HSE gives Cs2TlFeF6 [Fm-3m] a high-frequency dielectric constant of 2.62, a refractive index of 1.62, a birefringence Δn of 0.000, a below-bandgap Fresnel reflectance of 0.056 and an α_el of 16.4 Å³ per formula unit.

GGA-PBEsol predicts that the (310) TaO surface [Pm-3m] has a γ_surf of 2.16 J m⁻².

r²SCAN+rVV10 with HSE06 band edges gives the SiO2(100) (P41212)/PbS(100) (Fm-3m) interface a hole barrier from SiO2 into PbS of -4.26 eV.

HSE predicts that CaNdAlO4 [I4mm] has a maximum phonon frequency ω_max at Γ (HSE06, no NAC) of 756 cm-1, an integrated molar absorption coefficient of the strongest IR line at the HSE06 level of 1616 km/mol per formula unit, a ΣI_IR/V (all modes, HSE06) of 69.68 km/mol per Å³, a HSE06-calculated ratio of the strongest infrared line's strength to the summed strength of all lines of 28 % and a HSE06 frequency of the most intense IR mode of 180 cm-1.

r²SCAN+U shifted to the HSE06 gap gives Na3UO4 [P2/c] a refractive index extrapolated to infinite wavelength of 1.81, a high-frequency dielectric constant of 3.27, a RI at 589 nm of 1.84, a double refraction at long wavelengths of 0.103, a Δn at 589 nm of 0.111 and a ν_d of 35.

r²SCAN+D3(BJ) predicts that C2H4N2Se2 [P21/c] has an electron effective mass m* of 1.10 m_e.

r²SCAN gives the (110) Sc5Cu4Al surface [P4/mmm] (9.1 Å film) a γ_surf of 1.41 J m⁻².

r²SCAN gives VAs2 [I4/mmm] a B_0 of 122 GPa.